* triple perovskite NaBa3Ir2O9 (space group P63/mmc): r²SCAN E_form -1.97 eV atom⁻¹
* ordered Hf0.75Zr0.25N (space group P63/mmc): the bands' velocities (r²SCAN, with PBEsol's spin-orbit correction) plasma frequency ωp (r²SCAN, with any spin-orbit correction) 3.94 eV
* CaPtAgGa2 (space group P4/nmm): r²SCAN lightness in the CIE L*a*b* color space 86, a* -2, CIELAB b* 5, chroma (C*ab) 5
* Ba2ZrO4(001) on top of AlP(110): r²SCAN+rVV10 interface separation energy 0.71 J/m^2, shortest film–substrate distance 1.71 Å, interfacial dipole energy -2.06 eV
* C17H19NO2S (space group Cc): r²SCAN+rVV10 E_hull 142 meV per atom, cohesive energy (E_coh) 4.89 eV atom⁻¹, density 1.36 g/cm^3
* ZrRuGe (space group Ima2): r²SCAN shear modulus of elasticity 100 GPa, Young's modulus (Y) 257 GPa, Poisson's ratio σ 0.28, density 8.89 g/cm^3, inverse volume compressibility 193 GPa, universal anisotropy index A^U 0.07
* amorphous Al65Pb25Si10 oxide: r²SCAN+rVV10 (remark: a learned potential made the glass; this method failed its lab check; its conductivities tend to be low) kAF (T = 100 K) 0.340 W/m·K, kAF (T = 150 K) 0.503 W/m·K, kAF (T = 200 K) 0.623 W/m·K, kAF (T = 250 K) 0.710 W/m·K, kAF (T = 400 K) 0.854 W/m·K, kAF (T = 500 K) 0.900 W/m·K
* TiTaCrRu (space group P4mm): r²SCAN E_form -0.34 eV atom⁻¹
* monoclinic HfO2 (space group P21/c), In-for-Hf substitution adjacent to a Ti-for-Hf substitution (InHf–TiHf): r²SCAN ε(-/2-) − Ev 3.63 eV, ε(2-/3-) − Ev 4.63 eV
* Mn2WAl (space group Fm-3m): r²SCAN wavelength of the reflectance dip 500 nm, reflectivity at the dip wavelength 43 %
* Mg2OsH4 (space group Cmcm), 189Os Mössbauer spectrum: r²SCAN Os IS (vs. 189Ir source) 0.54 mm/s
* ZrNi4Pt (space group F-43m): r²SCAN density 11.34 g/cm^3, formation energy with respect to competing phases -33 meV per atom, cohesive energy (E_coh) 5.50 eV atom⁻¹, DOS at EF 0.66 per eV per atom
* ordered RuGa0.5Al0.5 (space group P4/mmm): r²SCAN Fermi-level DOS projected onto Ru 4d orbitals (per eV per Ru atom) 1.47, Fermi-level DOS projected onto Ga 4s orbitals (per eV per Ga atom) 0.007, Fermi-level DOS projected onto Ga 4p orbitals (per eV per Ga atom) 0.14, Fermi-level DOS projected onto Al 3p orbitals (per eV per Al atom) 0.15
* LaY7O12 (space group C2/c): r²SCAN b-axis electron effective mass 0.65 mₑ, me* (3° from a*) 0.65 mₑ, effective mass of electrons at an angle of 3° to the crystallographic c axis 0.68 mₑ
* SrCu3Ga2 (space group Cmcm): r²SCAN plasma frequency ωp 3.84 eV, square root of the mean-square Fermi velocity 4.81 ×10⁵ m/s, ρλ 18.0 ×10⁻¹⁶ Ω m², minimum plasma frequency 3.46 eV, plasma frequency along the direction where it is highest 4.38 eV, product of resistivity and electron mean free path along the most favourable axis 14.9 ×10⁻¹⁶ Ω m²
* C14H13N3O4S (space group P-1): r²SCAN+rVV10 shifted to the HSE06 gap principal refractive index at 589 nm (axis inclined 43° to c) 1.76, refractive index for 589 nm light polarised at an angle of 21° to the b-axis 1.99, principal refractive index at 589 nm (axis inclined 48° to c) 2.13